DFT results

## K3Na2InO4 [P21/c]
r2SCAN results
unit-cell volume (40 atoms): 706.0 Å³

## ZnMgLi2Na2Te4 [Cm]
PBEsol results
unit-cell volume: 530.9 Å³
number of formula units Z: 2

## CsYSe2 [P-3m1]
LDA results
unit-cell volume: 121.7 Å³
number of formula units Z: 1

## RbKUCl6 [P-31c]
r²SCAN+U results
unit-cell volume: 665.6 Å³
number of formula units Z: 2
volume per atom: 36.98 Å³

## alpha-GeTe [R3m]
mBEEF results
unit-cell volume (hexagonal axes): 158.0 Å³
number of atoms in the cell: 6

## PtCoLa2Ge4 [Amm2]
r2SCAN results
unit-cell volume: 324.2 Å³
number of formula units Z: 2
volume per atom: 20.26 Å³

## Ca4GeTeSe4 [I4/m]
PET-OMat-S (machine-learned potential) results
unit-cell volume: 542.0 Å³
number of formula units Z: 2

## L21 VRu2Si
PBE0 results
unit-cell volume (16 atoms): 204.0 Å³

## Zn7Sb [P-6m2]
r²SCAN+SOC results
unit-cell volume (8 atoms): 136.1 Å³
volume per atom: 17.01 Å³

## TaLuPbBaO6 [R3]
r2SCAN results
unit-cell volume (hexagonal axes, Z = 3): 440.1 Å³
volume per atom: 14.67 Å³

## TiP-type ZrAs [P63/mmc]
MACE-MPA-0 (machine-learned potential) results
unit-cell volume (8 atoms): 164.2 Å³
volume per atom: 20.52 Å³

## BaYIn2 [P4/mmm]
PET-OMAD-S (machine-learned potential) results
unit-cell volume (Z = 1): 122.2 Å³
volume per atom: 30.55 Å³